compound & symmetry & functional & result \\
\hline
Cd$_3$Hg$_2$Te$_5$ & R3m, No. 160 & r2SCAN & volume of the conventional unit cell (hexagonal axes) 1060 Å³; number of formula units Z 3 \\
galena (PbS) & Fm-3m, No. 225 & LDA & volume of the conventional unit cell (8 atoms) 203.4 Å³ \\